Simulation summary

| Compound | Symmetry | System | Method | Formation energy with Fermi level in mid gap [eV] |
|---|---|---|---|---|
| HgCd2S3 | Cmc21 | In atom occupying a Cd lattice site (In_Cd), in the growth that favours it most | r2SCAN+rVV10 with HSE06 band edges | -0.32 |
| β-PtO2 | Pnnm | S atom occupying an O lattice site (S_O), in equilibrium with the phases into which the crystal would decompose | r2SCAN with HSE06 band edges | 3.67 |